Calculated properties

Formula & Space group & Theory & Net magnetic moment per formula unit [μB] \\
\hline
CsCu2IBr2 & P21/m & r2SCAN+rVV10 & 0.00 \\